CaGe2Y [Amm2]
functional: r2SCAN meta-GGA
formation energy: -0.82 eV per atom

BeZn3Se2S2 [Cmm2]
functional: GGA-PBEsol
formation energy: -0.77 eV per atom

α-SrTa2O6 (001) covered by cubic CoSi2 (110)
functional: r2SCAN+rVV10
remark: this method failed a lab check: work of separation
ideal work of separation: 1.52 J m-2

melt-quenched amorphous zinc indium tin oxide (In/(Zn+In+Sn) = 0.39, Sn/(Zn+In+Sn) = 0.13)
functional: r2SCAN with HSE06's shift
remark: a learned potential made the glass
refractive index n at λ = 633 nm: 2.144

Li2O6Pb2W [P-3]
functional: r2SCAN+rVV10
formation energy: -1.94 eV per atom

rock-salt PbTe [Fm-3m], Ta substituting for Pb, 1 in 16
functional: PBE0
total spin magnetic moment of the cell: 3 μ_B
highest spin moment of any atom: 1.740 μ_B

NiPb3Pr5 [P63/mcm]
functional: r2SCAN meta-GGA
net non-4f spin moment including spin–orbit interaction: 0.29 μB per formula unit

La3Si4Zn2 [C2/m]
functional: r2SCAN meta-GGA
ρλ product along the least favorable axis: 35.5 ×10⁻¹⁶ Ω m²